1. NiAu₂(CN)₈·8H₂O (P1̄, triclinic): r2SCAN+rVV10 principal EFG component Vzz at the Ni site 0.73 ×10²¹ V/m², Ni quadrupolar asymmetry parameter ηQ 0.58, absolute value of the nuclear quadrupole coupling constant of nickel 2.86 MHz, max. NQR freq. (Ni) 1.51 MHz
2. Ba2Cu3CmO6 (P4/mmm): r2SCAN+U principal EFG component Vzz at the Ba site 14.1 ×10²¹ V/m², Ba quadrupolar asymmetry parameter ηQ 0.00, absolute value of the nuclear quadrupole coupling constant of barium 80.2 MHz, max. NQR freq. (Ba) 40.1 MHz